First-principles data

a-(HfO2)0.564(MgO)0.41(La2O3)0.026 by r2SCAN+rVV10 (remark: a learned potential made the glass) => density 7.32 g/cm³
Y2RuO6 (space group C2) by r2SCAN meta-GGA => density 5.36 g/cm³, energy above competing phases 63 meV/atom, cohesive energy 6.08 eV/atom, states at Fermi level 0.13 per eV per atom